First-principles data

According to r²SCAN+SOC, PdAgZnTl [F-43m] has a unit cell volume of 277.3 Å³ and a number of formula units Z of 4.
At the HISS level, monoclinic CdAlBiTe [Cm, #8] shows a volume of the unit cell (8 atoms) of 263.7 Å³ and a volume per atom of 32.97 Å³.